Computed values

With r2SCAN, we obtain for BaMnO2 (space group I-42d) a volume of the conventional unit cell (Z = 4) of 263.8 Å³.

With r2SCAN+U, we obtain for the cobalt iridium oxide Co2IrO4 (space group Pnnm) a volume of the conventional unit cell of 156.5 Å³ and a number of formula units Z of 2.

Calculations on Ru3Zn (space group P4/mmm) with HSE06 yield a volume of the conventional unit cell (Z = 1) of 53.64 Å³.

With HSE06, we obtain for the yttrium silver telluride YAgTe2 (space group P-3m1) a volume of the conventional unit cell of 115.6 Å³ and a number of formula units Z of 1.